DFT results

With r2SCAN, we obtain for CoIr (Cm) an energy above the convex hull of 28 meV atom⁻¹, an E$_{coh}$ of 5.90 eV per atom, a total DOS at the Fermi energy of 0.89 per eV per atom, a bare electronic specific heat coefficient γ of 4.18 mJ/(mol K²), a volumetric mass density of 16.35 g/cm^3 and a formation energy E$_{f}$ calculated with spin–orbit coupling (SOC) of 0.021 eV per atom.

With r2SCAN, we obtain for NaVSe2 (R-3m) an energy above the convex hull of 0.0 meV atom⁻¹, an E$_{coh}$ of 3.85 eV per atom, a total DOS at the Fermi energy of 0.15 per eV per atom, a bare electronic specific heat coefficient γ of 1.40 mJ/(mol K²) and a volumetric mass density of 4.60 g/cm^3. As measured, it has a density of 4.63 g/cm³ (type II, NaCrS2 type, 300 K, X-ray density, X-ray diffraction).

With r2SCAN, we obtain for Hf$_{3}$NbAl$_{2}$C$_{2}$ (P3m1) an energy above the convex hull of 57 meV atom⁻¹, an E$_{coh}$ of 6.72 eV per atom, a total DOS at the Fermi energy of 0.30 per eV per atom, a bare electronic specific heat coefficient γ of 5.68 mJ/(mol K²), a volumetric mass density of 9.18 g/cm^3 and a formation energy E$_{f}$ calculated with spin–orbit coupling (SOC) of -0.728 eV per atom.

With r2SCAN, we obtain for ScVSi (Pnma) an energy above the convex hull of 22 meV atom⁻¹, an E$_{coh}$ of 5.12 eV per atom, a total DOS at the Fermi energy of 0.05 per eV per atom, a bare electronic specific heat coefficient γ of 0.39 mJ/(mol K²) and a volumetric mass density of 4.05 g/cm^3.

With r2SCAN, we obtain for Mg2NbPt9 (P4/mmm) an energy above the convex hull of 3 meV atom⁻¹, an E$_{coh}$ of 5.78 eV per atom, a total DOS at the Fermi energy of 0.73 per eV per atom, a bare electronic specific heat coefficient γ of 20.5 mJ/(mol K²), a volumetric mass density of 17.16 g/cm^3 and a formation energy E$_{f}$ calculated with spin–orbit coupling (SOC) of -0.669 eV per atom.

Calculations on Rb$_{3}$InPu$_{3}$S$_{8}$ (R$\bar{3}$m) with r²SCAN+rVV10 yield an energy above the convex hull of 34 meV atom⁻¹, an E$_{coh}$ of 4.42 eV per atom, a total DOS at the Fermi energy of 0.55 per eV per atom, a bare electronic specific heat coefficient γ of 19.5 mJ/(mol K²), a volumetric mass density of 5.20 g/cm^3 and a formation energy E$_{f}$ calculated with spin–orbit coupling (SOC) of -1.691 eV per atom.

With r2SCAN, we obtain for ordered Ti$_{3}$In$_{0.5}$Ga$_{0.5}$ (Pm$\bar{3}$) an energy above the convex hull of 28 meV atom⁻¹, an E$_{coh}$ of 4.41 eV per atom, a total DOS at the Fermi energy of 1.07 per eV per atom, a bare electronic specific heat coefficient γ of 10.12 mJ/(mol K²) and a volumetric mass density of 5.71 g/cm^3.

Calculations on Au$_{8}$In$_{3}$ (C2/m) with r2SCAN yield an energy above the convex hull of 20 meV atom⁻¹, an E$_{coh}$ of 3.28 eV per atom, a total DOS at the Fermi energy of 0.28 per eV per atom, a bare electronic specific heat coefficient γ of 7.3 mJ/(mol K²), a volumetric mass density of 15.64 g/cm^3 and a formation energy E$_{f}$ calculated with spin–orbit coupling (SOC) of -0.135 eV per atom.